Computed values

Formula  Space group  System  Theory  Surface LUMO depth below the bulk conduction band minimum [eV]  Mean of the two principal surface stresses (tension positive) [N/m]
tetragonal Al2GeTe(001) surface  I-42d, no. 122  outermost layer a half layer of Al, subsurface GeTe  r²SCAN+rVV10  0.45  0.3
orthorhombic bismuth metasilicate(110) surface  Cmc2_1, no. 36  outermost layer Bi, subsurface O  DFT-r2SCAN  0.20  -0.8
tetragonal Zr2FePdBi2(110) surface  I-42d, no. 122  outermost layer Zr2FePdBi2, subsurface Zr2FePdBi2  DFT-r2SCAN  0.47  1.5